{"compound": "PbBeSiO4", "space_group": "Cm", "method": "r2SCAN", "average atomic basin volume of lead from Bader analysis [Å³]": 22.3, "average atomic basin volume of beryllium from Bader analysis [Å³]": 1.3, "average atomic basin volume of silicon from Bader analysis [Å³]": 2.8, "average atomic basin volume of oxygen from Bader analysis [Å³]": 15.5}
{"compound": "CaNb10O18", "space_group": "Pc", "method": "r2SCAN", "average atomic basin volume of calcium from Bader analysis [Å³]": 13.2, "average atomic basin volume of niobium from Bader analysis [Å³]": 10.9, "average atomic basin volume of oxygen from Bader analysis [Å³]": 12.7}
{"compound": "AuAsOSe", "space_group": "P2_1", "method": "r2SCAN", "average atomic basin volume of gold from Bader analysis [Å³]": 31.5, "average atomic basin volume of arsenic from Bader analysis [Å³]": 19.8, "average atomic basin volume of oxygen from Bader analysis [Å³]": 15.7, "average atomic basin volume of selenium from Bader analysis [Å³]": 26.6}
{"compound": "KAuBrCl2", "space_group": "C2/m", "method": "r²SCAN+rVV10", "average atomic basin volume of potassium from Bader analysis [Å³]": 21.6, "average atomic basin volume of gold from Bader analysis [Å³]": 23.5, "average atomic basin volume of bromine from Bader analysis [Å³]": 36.5, "average atomic basin volume of chlorine from Bader analysis [Å³]": 29.0}
{"compound": "La4GeSbTe2", "space_group": "P2/m", "method": "r²SCAN+rVV10", "average atomic basin volume of lanthanum from Bader analysis [Å³]": 24.5, "average atomic basin volume of germanium from Bader analysis [Å³]": 38.7, "average atomic basin volume of antimony from Bader analysis [Å³]": 43.2, "average atomic basin volume of tellurium from Bader analysis [Å³]": 43.8}
{"compound": "K2CoWO2(PO4)2", "space_group": "P4_12_12", "method": "r²SCAN+U", "average atomic basin volume of potassium from Bader analysis [Å³]": 20.0, "average atomic basin volume of cobalt from Bader analysis [Å³]": 9.1, "average atomic basin volume of tungsten from Bader analysis [Å³]": 8.8, "average atomic basin volume of phosphorus from Bader analysis [Å³]": 2.8, "average atomic basin volume of oxygen from Bader analysis [Å³]": 15.6}
{"compound": "Ta2Be17", "space_group": "R-3m", "method": "r2SCAN", "average atomic basin volume of tantalum from Bader analysis [Å³]": 16.3, "average atomic basin volume of beryllium from Bader analysis [Å³]": 4.0}
{"compound": "Sc4MgZn", "space_group": "P4/mmm", "method": "r2SCAN", "average atomic basin volume of scandium from Bader analysis [Å³]": 18.3, "average atomic basin volume of magnesium from Bader analysis [Å³]": 28.3, "average atomic basin volume of zinc from Bader analysis [Å³]": 26.9}